Simulation summary

With DFT-r2SCAN, we obtain for sinhalite (AlMgBO<sub>4</sub>) a second-order elastic constant C<sub>11</sub> of 271 GPa, a second-order elastic constant C<sub>12</sub> of 100 GPa, a second-order elastic constant C<sub>13</sub> of 83.0 GPa, a second-order elastic constant C<sub>22</sub> of 364 GPa, a second-order elastic constant C<sub>23</sub> of 93.8 GPa and a second-order elastic constant C<sub>33</sub> of 460 GPa.

With DFT-r2SCAN, we obtain for Y3TiO in Pm-3m a total magnetic moment per atom of 0.60 μB per atom.